Simulation summary

r²SCAN gives Fe8Nb3Ti [R3m, No. 160] a unit cell volume (hexagonal axes) of 487.8 Å³, a number of atoms in the cell of 36 and a volume per atom of 13.55 Å³.

GGA-PBE gives CuNi [Pm-3m, No. 221] a unit cell volume of 22.89 Å³ and a number of atoms in the cell of 2.

RPBE gives AgH4NaPd [I-4m2, No. 119] a unit cell volume (Z = 2) of 173.6 Å³.

PET-MAD-S 1.6 (machine-learned potential) predicts that AlRh12Ti3 [Fmm2, No. 42] has a unit cell volume (64 atoms) of 896.1 Å³.

r²SCAN gives RbSO3F [Pnma] a unit cell volume of 402.7 Å³, a number of atoms in the cell of 24 and a volume per atom of 16.78 Å³.

rigid-ion Morse (force field) gives CuLiO [I4/mmm, No. 139] a unit cell volume (Z = 8) of 284.2 Å³.

SevenNet-0 (machine-learned potential) predicts that high-temperature clinoenstatite (MgO3Si) has a unit cell volume (Z = 8) of 446.8 Å³ and a volume per atom of 11.17 Å³.

DFT-LDA gives AsGeTa [P3_212, No. 153] a unit cell volume of 143.4 Å³ and a number of formula units Z of 3.

GGA-PBEsol predicts that Cu3Pd2Zn [P-3m1, No. 164] has a unit cell volume (6 atoms) of 76.84 Å³.

SevenNet-l3i5 (machine-learned potential) predicts that Br2IIn [P6_3/mmc, No. 194] (remark: doubtful: it relaxed to a cell whose proportions differ from the given one's by over 8%) has a unit cell volume of 377.7 Å³, a number of atoms in the cell of 8 and a volume per atom of 47.21 Å³.

MACE-MPA-0 (machine-learned potential) gives CrRh3 [Pm-3m] a unit cell volume of 55.33 Å³ and a number of formula units Z of 1.

PET-MAD-S 1.6 (machine-learned potential) predicts that ordered In0.25Al0.75P0.5As0.5 [Cm, No. 8] has a unit cell volume (16 atoms) of 366.9 Å³ and a volume per atom of 22.93 Å³.

r²SCAN0 predicts that Ca2GeO4 [Pnma] has a unit cell volume (Z = 4) of 399.6 Å³.

r²SCAN predicts that FeHf9Re4 [P6_3/mmc, No. 194] has a unit cell volume (28 atoms) of 532.8 Å³ and a volume per atom of 19.03 Å³.

GGA-PBEsol gives ordered Al1.5Ga0.5Se3 [Cm, No. 8] a unit cell volume of 545.9 Å³, a number of atoms in the cell of 20 and a volume per atom of 27.30 Å³.

PET-OMAD-S (machine-learned potential) gives MoW7 [P4/mmm] a unit cell volume of 125.3 Å³ and a number of atoms in the cell of 8.

PBEsol+D3(BJ) predicts that ClKO4 [F-43m, No. 216] has a unit cell volume (24 atoms) of 389.5 Å³.

GGA-PBE predicts that InGaAsSb [Pmm2] has a unit cell volume of 120.5 Å³ and a number of formula units Z of 1.

r²SCAN+rVV10 predicts that Cu2MnCl6 [Pnnm] has a unit cell volume of 374.2 Å³ and a number of atoms in the cell of 18.

GGA-PBEsol predicts that ordered Cd0.2Zn0.8S [R3m, No. 160] has a unit cell volume (hexagonal axes) of 606.2 Å³ and a number of atoms in the cell of 30.

r²SCAN gives CuGaSr [Pnma, No. 62] a unit cell volume (12 atoms) of 260.9 Å³.

r²SCAN+rVV10 predicts that Ho3Li4ScTe8 [R-3m, No. 166] has a unit cell volume (hexagonal axes, Z = 3) of 1317 Å³.

r²SCAN predicts that Co3Ge [P6_3/mmc, No. 194] has a unit cell volume of 90.32 Å³ and a number of atoms in the cell of 8.

r²SCAN predicts that AuCdSn [F-43m, No. 216] has a unit cell volume of 281.3 Å³ and a number of formula units Z of 4.